First-principles data

When SnGa4Se7 in Pc is calculated with r²SCAN+rVV10, the energy of formation is -0.66 eV per atom.
When Th3CeCa4As8 in R-3m is calculated with r²SCAN+rVV10, the energy of formation is -1.57 eV per atom.
We ran r2SCAN on strontium yttrium niobate in P2_1/c and found that its energy of formation is -3.39 eV per atom.
We ran r2SCAN on Li2CePmSe4 in P2/m and found that its energy of formation is -1.93 eV per atom.
We ran r²SCAN+rVV10 on Zn2Mg2SrBaP4 in P2_1/m and found that its energy of formation is -0.93 eV per atom.
We ran PET-OMat-S (machine-learned potential) on Ag2Cu3Ni in P-3m1 and found that its energy of formation is 0.14 eV per atom.
We ran RPA@r²SCAN on NiMnS2 in P-4m2 (remark: doubtful: a missing or small moment may come from starting with too little spin, or none) and found that its energy of formation is -0.51 eV per atom.
When potassium strontium hexanitrocuprate(II) in Fmmm is calculated with r2SCAN, the energy of formation is -0.85 eV per atom.
We ran r²SCAN+rVV10 on LiK2PSe4 in Fddd and found that its energy of formation is -0.94 eV per atom.
We ran r2SCAN on BiZnMg14 in P-6m2 and found that its energy of formation is -0.01 eV per atom.
When Rb3GdAs2S8 in C2/c is calculated with r²SCAN+rVV10, the energy of formation is -1.09 eV per atom.
When ZrPd6Al in P4/mmm is calculated with r2SCAN, the energy of formation is -0.76 eV per atom.
When BiYBa in I4/mmm is calculated with GAM, the energy of formation is -0.41 eV per atom.
We ran r2SCAN on double perovskite WCaSr2O6 in P2_1/c and found that its energy of formation is -3.05 eV per atom.
We ran vdW-DF3-opt1 on Mo5Si in Cmmm and found that its energy of formation is -0.05 eV per atom.
We ran HSE06 on Hf2ZrN4 in R-3m and found that its energy of formation is -1.65 eV per atom.